DFT results

According to r2SCAN meta-GGA, the cobalt gallium germanide Co6Ga5Ge (Cmmm) has a DOS(EF) of 0.26 per eV per atom. According to r2SCAN meta-GGA, the chromium nickel antimonide CrNi5Sb (P4/mmm) has a DOS(EF) of 0.54 per eV per atom. According to r2SCAN meta-GGA, Sr3ScZn4 intermetallic (P4/mmm) has a DOS(EF) of 0.63 per eV per atom. At the r²SCAN+rVV10 level, Rb5RuO4 (P4/nmm) shows a DOS(EF) of 0.57 per eV per atom. At the r2SCAN meta-GGA level, LaNiPdAl intermetallic (P-3m1) shows a DOS(EF) of 0.54 per eV per atom. At the r2SCAN meta-GGA level, Pd2AuSb (Fm-3m) shows a DOS(EF) of 0.31 per eV per atom. At the r2SCAN meta-GGA level, the barium copper silicide Ba3Cu3Si2 (R-3m) shows a DOS(EF) of 0.42 per eV per atom. At the r²SCAN+rVV10 level, YbTc2O8 (P-3m1) shows a DOS(EF) of 0.36 per eV per atom. According to r2SCAN meta-GGA, Sr2MgZn3 intermetallic (Fmmm) has a DOS(EF) of 0.74 per eV per atom. According to r2SCAN meta-GGA, Sc3Ir4Ga intermetallic (R-3m) has a DOS(EF) of 0.020 per eV per atom. According to r2SCAN meta-GGA, Hf6Co2Pt (Immm) has a DOS(EF) of 0.63 per eV per atom. According to r2SCAN meta-GGA, ScMg2Ru (Immm) has a DOS(EF) of 0.38 per eV per atom.